Calculated properties

formula	space group	method	result
rhombohedral La2Au	R-3m, rhombohedral	vdW-DF3-opt2	volume of the unit cell (hexagonal axes) 289.1 Å³; number of formula units Z 3; volume per atom 32.12 Å³
cubic RbMgCl3	-	rev-vdW-DF2	volume of the unit cell 127.6 Å³; number of formula units Z 1; volume per atom 25.52 Å³
BaPb2F6	I4/mmm	r2SCAN+rVV10	cell volume V (18 atoms) 320.9 Å³
orthorhombic AgBiSCl2	Cmcm, orthorhombic	vdW-DF3-opt2	conventional cell volume 476.6 Å³; number of formula units Z 4